Calculated properties

compound, symmetry, method, result
GaC4N2H4I3, "P-1, No. 2", r2SCAN+rVV10, volume of the conventional unit cell (28 atoms) 535.9 Å³
RaPd2P2, P4/mmm, r2SCAN, volume of the conventional unit cell (5 atoms) 109.5 Å³
Fe4NiPt3, "I4/mmm, No. 139", SevenNet-l3i5 (machine-learned potential), volume of the conventional unit cell 215.5 Å³; number of formula units Z 2
AgAu2CuNa12O8, "Amm2, No. 38", r2SCAN, volume of the conventional unit cell (Z = 2) 840.9 Å³